Simulation summary

[r2SCAN] ScAuZnGa (space group F-43m): bare intraband plasma frequency ħω_p = 5.92 eV, lowest plasmon frequency = 13.52 eV, −Re(ε)/Im(ε) at a wavelength of 633 nm = 0.51, solar absorptance at zero transmittance = 36 %, VLT (10 nm film) = 23 %, interband ε2 averaged over 800–2500 nm = 30
[r²SCAN+rVV10 with HSE06 band edges] GeH/MgAl2Se4 heterobilayer (remark: this method failed a lab check: barrier for holes): valence band offset ΔEv (positive if lower in GeH) = -0.230 eV